DFT results

## BaMgAg2Au3 (space group C2)
DFT (PBEsol) results
unit cell volume: 288.3 Å³
number of formula units Z: 2

## SrMgGa4 (space group P-6m2)
DFT (r2SCAN) results
cell volume V: 126.8 Å³
number of formula units Z: 1